Calculated properties

According to r²SCAN, the BiMnS₂Cl(101) surface (Pnma, orthorhombic) (outermost layer Cl, subsurface S) has an atom-projected moment m of the Mn atoms closest to the surface of 4.33 μ_B.